Task: estimate the r²SCAN result for Hf4NbSn3 (space group I4/mcm).
Answer: Im ε_inter at ħω = 3 eV 16 and Im ε_inter at ħω = 5 eV 10

Q: What does r2SCAN+rVV10 give for RaBrF (space group P4/nmm)?
A: The formation energy relative to the convex hull is 0.0 meV atom⁻¹, the cohesion energy is 4.75 eV/atom, the mass per unit volume is 6.67 g/cm^3 and the formation energy per atom including spin-orbit coupling is -3.397 eV/atom.

Q: What does r²SCAN give for a (11-24) slab of Na2GeTeO6 (space group P-31c) (terminated by NaO over GeTeO4)?
A: The surface energy per unit area is 0.80 J m⁻².

Task: estimate the r²SCAN result for Y6FeAl2 (space group P-62m).
Answer: saturation magnetisation μ_0M_s 0.060 T and P(E_F) 26 %

Q: What does PBEsol+SOC give for Co4Rh (space group I4/m) (P = 8 GPa)?
A: The DOS near E_F (about ±0.2 eV) is 1.424 states/eV per atom, the maximum site-projected spin moment is 1.627 μB and the maximum absolute local orbital moment is 0.070 μB.

Task: estimate the r²SCAN result for KNiPaS3 (space group Cmcm).
Answer: bandgap pressure coefficient α_P 17.2 meV/GPa, theoretical bandgap volume deformation potential α_V -0.64 eV, theoretical dE_g^dir/d ln V -0.20 eV and bulk modulus 37.2 GPa

Q: What does r2SCAN+SOC give for conduction-band electrons in BaSn2O3 (space group C2/c)?
A: The Seebeck coefficient S at T = 600 K and doping concentration 1e+18 cm⁻³ is -641 μV K⁻¹, the Seebeck coefficient S at T = 600 K and doping concentration 1e+19 cm⁻³ is -443 μV K⁻¹, the Seebeck coefficient S at T = 600 K and doping concentration 1e+20 cm⁻³ is -245 μV K⁻¹ and the Seebeck coefficient S at T = 600 K and doping concentration 1e+21 cm⁻³ is -63 μV K⁻¹.

Q: What does r²SCAN give for Rb4ThO4 (space group C2/m)?
A: The root-mean-square displacement of Rb along one axis at 0 K is 0.050 Å, the root-mean-square displacement of Th along one axis at 0 K is 0.031 Å and the root-mean-square displacement of O along one axis at 0 K is 0.065 Å.

Task: estimate the PET-OMat-S (machine-learned potential) result for Ir3Co2 (space group R-3m).
Answer: elastic stiffness c44 136.2 GPa, Poisson's ratio (Voigt–Reuss–Hill average) 0.233, polycrystalline P-wave velocity 5.121 km s⁻¹, polycrystalline transverse sound velocity 3.023 km s⁻¹ and Debye temperature from elastic constants 421.4 K

Q: What does r²SCAN give for YMgGa (space group P6_3/mmc)?
A: The highest zero-field quadrupole resonance frequency of the Ga nuclei is 6.75 MHz.

Task: estimate the HSE result for ordered Cs0.5Rb1.5Te0.5S0.5Se2 (space group Cm).
Answer: average volume per atom 37.0 A^3/atom

Task: estimate the HSE result for C10H20MnO12 (space group P-1).
Answer: theoretical E_g^dir 4.25 eV